Computed values

compound, space group, theory, partial DOS of La 5d states at E_F per eV and La atom, partial DOS of La 4f states at E_F per eV and La atom, partial DOS of Zn 3d states at E_F per eV and Zn atom, partial DOS of In 5s states at E_F per eV and In atom, partial DOS of In 5p states at E_F per eV and In atom
La2Zn2In, Cmmm, r2SCAN, 1.41, 0.13, 0.016, 0.037, 0.59